## ZrSnO$_4$ (zirconium tin oxide) in No. 119
r²SCAN results
frequency of the highest polar LO mode: 770 cm⁻¹

## CuLaBaSeS$_2$ in No. 63
r²SCAN and r²SCAN+rVV10 results
frequency of the highest polar LO mode: 283 cm⁻¹

## potassium tetrathiophosphate in No. 62
r²SCAN and r²SCAN+rVV10 results
frequency of the highest polar LO mode: 577 cm⁻¹

## PdAs$_2$F$_{12}$ in No. 2
r²SCAN and r²SCAN+rVV10 results
frequency of the highest polar LO mode: 783 cm⁻¹